| Formula | Symmetry | Method | Remark | Result |
|---|---|---|---|---|
| Ni2Si on InGaP2(001) | - | r²SCAN with HSE06 band edges | this method failed a lab check: a barrier's change between two contacts on one III–V crystal; this method failed a lab check: a barrier's change between two nitrides or other such compounds on Si or Ge | n-SBH 0.948 eV; p-SBH 0.785 eV |
| nickel iridium boride (NiIr₃B₃) | R3̄ | r²SCAN | - | real part of the dielectric function at 633 nm -0.08; dielectric loss factor ε″ at 633 nm wavelength 20 |